Task: estimate the DFT-r2SCAN result for Hf4GaC2Bi (P-6m2).
Answer: volume of the unit cell 137.1 Å³, number of formula units Z 1 and volume per atom 17.14 Å³

Task: estimate the DFT-r2SCAN result for Ta2N (P63/mmc, #194).
Answer: volume of the unit cell 80.40 Å³, number of formula units Z 2 and volume per atom 13.40 Å³

Task: estimate the DFT-r2SCAN result for CoLaSi2 (R-3m, #166).
Answer: volume of the unit cell (hexagonal axes) 215.3 Å³ and number of formula units Z 3

Q: What does r2SCAN+U give for Ru4CdPb3O14 (R-3m, #166)?
A: The volume of the unit cell (hexagonal axes, Z = 3) is 803.2 Å³.

Task: estimate the PET-OMat-S (machine-learned potential) result for hcp Al (P63/mmc, #194).
Answer: volume of the unit cell 33.02 Å³ and number of atoms in the cell 2

Q: What does r2SCAN+U give for NbPtNiO6 (P42nm, #102)?
A: The volume of the unit cell is 198.7 Å³, the number of atoms in the cell is 18 and the volume per atom is 11.04 Å³.

Task: estimate the MACE-MPA-0 (machine-learned potential) result for InAlSc4N6 (Pm, #6).
Answer: volume of the unit cell (12 atoms) 134.4 Å³

Task: estimate the rVV10 result for Ga2CCl2 (P-3m1, #164).
Answer: volume of the unit cell (5 atoms) 83.26 Å³

Q: What does DFT-r2SCAN give for Pb2SSe (R-3m, #166)?
A: The volume of the unit cell (hexagonal axes) is 336.4 Å³ and the number of formula units Z is 3.

Q: What does PBE+U give for GdCuS2 (P21/c)?
A: The volume of the unit cell is 307.7 Å³ and the number of formula units Z is 4.

Task: estimate the DFT-r2SCAN result for PtPdCa2 (Fm-3m, #225).
Answer: volume of the unit cell 336.2 Å³ and number of atoms in the cell 16

Q: What does DFT-r2SCAN give for Sn2Cu2HfY (P-3m1, #164)?
A: The volume of the unit cell (Z = 1) is 120.9 Å³ and the volume per atom is 20.15 Å³.